{"formula": "Pd6Pt5In", "sg": "#65", "xc": "r²SCAN", "formation enthalpy [eV per atom]": -0.18}
{"formula": "Tb2CuInC", "sg": "#123", "xc": "r²SCAN", "remark": "doubtful: it includes the strain energy of another functional's geometry", "formation enthalpy [eV per atom]": -0.36}
{"formula": "CuZn10Ga3Al4V6N24", "sg": "#1", "xc": "r²SCAN", "formation enthalpy [eV per atom]": -0.76}
{"formula": "WNi4Al", "sg": "F-43m", "xc": "MACE-MPA-0 (machine-learned potential)", "formation enthalpy [eV per atom]": -0.08}
{"formula": "Cs2RbBr3F6", "sg": "#12", "xc": "HSE06", "formation enthalpy [eV per atom]": -1.82}
{"formula": "K3NaIrO6", "sg": "R-3c", "xc": "r²SCAN", "formation enthalpy [eV per atom]": -1.29}
{"formula": "Ca2(O2)F2", "sg": "#64", "xc": "r²SCAN", "formation enthalpy [eV per atom]": -3.07}
{"formula": "NaB12CP", "sg": "#46", "xc": "r²SCAN", "formation enthalpy [eV per atom]": -0.28}